Simulation summary

PBE+D3(BJ) run on Hf3Se5Te [R3], sheet, 2 layers finished: cleavage energy E_cl = 0.44 J m-2